Computed values

rhombohedral Pt (space group R-3m) / r²SCAN+D3(BJ) / bulk resistivity × MFP, basal plane: 3.760 10⁻¹⁶ Ω m² / ρλ along the c-axis: 6.234 10⁻¹⁶ Ω m²